Simulation summary

cementite-type Cr3C(011) deposited on hexagonal Hf(10-10), lattice match 2; r2SCAN+rVV10; W_sep: 5.05 J/m^2; shortest nearest-neighbour distance across the interface: 2.24 Å; contact potential: 0.666 eV
hexagonal Hf5Al3N(0001) deposited on hexagonal Mo2GaC(0001); r2SCAN+rVV10; W_sep: 5.04 J/m^2; shortest nearest-neighbour distance across the interface: 2.65 Å; contact potential: -0.19 eV
tetragonal RbAlF4(001) deposited on 4H SiC(11-20); r2SCAN+rVV10; W_sep: 0.20 J/m^2; shortest nearest-neighbour distance across the interface: 3.17 Å; interfacial dipole shift: -0.63 eV
I-42d AgGaS2(101) on I4/mcm TlInSe2(211); r2SCAN+rVV10; W_sep: 0.651 J/m^2; shortest nearest-neighbour distance across the interface: 2.53 Å; interfacial dipole shift: 0.00620 eV
trigonal MgBr2(0001) deposited on orthorhombic SrGd2O4(100); r2SCAN+rVV10; W_sep: 0.215 J/m^2; shortest nearest-neighbour distance across the interface: 3.13 Å; interfacial dipole shift: 0.0859 eV
tetragonal MgF2(110) deposited on tetragonal SrAu2O4(112); r2SCAN+rVV10; W_sep: 1.06 J/m^2; shortest nearest-neighbour distance across the interface: 2.02 Å; interfacial dipole shift: 0.609 eV
B35 CoSn(0001) deposited on orthorhombic GeSe(100); r2SCAN+rVV10 (remark: this method failed a lab check: work of separation); W_sep: 2.09 J/m^2
cubic TiC(100) deposited on hexagonal AlN(10-10); r2SCAN+rVV10 (remark: this method failed a lab check: work of separation); W_sep: 1.56 J/m^2
P63/mmc Zr3Al3C5(0001) on Pm-3n V3Si(111); r2SCAN+rVV10; W_sep: 3.83 J/m^2; shortest nearest-neighbour distance across the interface: 2.29 Å; contact potential: -0.936 eV
tetragonal Y2BiO2(103) deposited on orthorhombic ZnSb(001); r2SCAN+rVV10 (remark: this method failed a lab check: work of separation); W_sep: 0.67 J/m^2
Fm-3m LaSe(100) on P63/mmc CuScO2(10-10); r2SCAN+rVV10 (remark: this method failed a lab check: work of separation); W_sep: 0.92 J/m^2
Pd(111)/Ca-ended CaSnO3(010) stack; r2SCAN+rVV10 (remark: this method failed a lab check: a work of adhesion's change between two substrates); W_sep: 1.19 J/m^2; work of adhesion (capped at twice the metal surface energy): 1.19 J/m^2; wetting angle: 112 degrees
hexagonal Zn(0001) deposited on orthorhombic GeS(100); r2SCAN+rVV10 (remark: this method failed a lab check: work of separation); W_sep: 0.547 J/m^2
cubic LaTe(100) deposited on cubic Nb3Ge(100); r2SCAN+rVV10; W_sep: 1.71 J/m^2; shortest nearest-neighbour distance across the interface: 2.85 Å; contact potential: -1.21 eV
NiAl(110)/SrF2(111) stack; r2SCAN+rVV10 (remark: this method failed a lab check: a work of adhesion's change between two substrates); W_sep: 0.50 J/m^2; work of adhesion (capped at twice the metal surface energy): 0.50 J/m^2; wetting angle: 139 degrees
orthorhombic Si2CN4(100) deposited on cubic antiperovskite Na3OCl(100); r2SCAN+rVV10; W_sep: 2.21 J/m^2; shortest nearest-neighbour distance across the interface: 1.61 Å; interfacial dipole shift: 2.21 eV
Fm-3m HfB12(111) on P63mc BeO(10-10); r2SCAN+rVV10 (remark: this method failed a lab check: work of separation); W_sep: 1.59 J/m^2
tetragonal ZnGa2Se4(100) deposited on cubic ZnSe(100); r2SCAN+rVV10; W_sep: 1.58 J/m^2; shortest nearest-neighbour distance across the interface: 2.36 Å; interfacial dipole shift: -0.579 eV
cubic HgF2(110) deposited on half-Heusler HoNiSb(110); r2SCAN+rVV10; W_sep: 4.06 J/m^2; shortest nearest-neighbour distance across the interface: 2.01 Å
tetragonal WSi2(001) deposited on hexagonal BaNiO3(11-20); r2SCAN+rVV10 (remark: this method failed a lab check: work of separation); W_sep: 3.14 J/m^2
cubic antiperovskite K3OI(110) deposited on pyrochlore-type La2Zr2O7(110); r2SCAN+rVV10; W_sep: 0.876 J/m^2; shortest nearest-neighbour distance across the interface: 2.10 Å; interfacial dipole shift: -1.46 eV
hexagonal WS2(0001) deposited on cubic PbSe(111); r2SCAN+rVV10; W_sep: 0.258 J/m^2; shortest nearest-neighbour distance across the interface: 3.25 Å; interfacial dipole shift: 0.462 eV
TaN(10-10) (P-6m2) deposited on fcc Cu(100), lattice match 4; r2SCAN+rVV10; W_sep: 2.07 J/m^2; shortest nearest-neighbour distance across the interface: 1.95 Å; contact potential: 0.943 eV
C2/m As2Te3(201) on Immm K2PtS2(001); r2SCAN+rVV10; W_sep: 0.328 J/m^2; shortest nearest-neighbour distance across the interface: 3.35 Å; interfacial dipole shift: 2.06 eV